Crystal & Symmetry & Functional & Spontaneous polarization [μC/cm²] & Upper bound on the polarization switching barrier [meV/atom] & Potential-well depth of the polar phase (upper limit) [meV/atom] & Intrinsic coercive field Ec (upper bound) [MV/cm] & E_nonpolar − E_polar [meV/atom] \\
\hline
zinc tantalum nitride Zn2TaN3 & Cmc21 & r2SCAN meta-GGA & 121 & 97.1 & 97.1 & 29.8 & 97.1 \\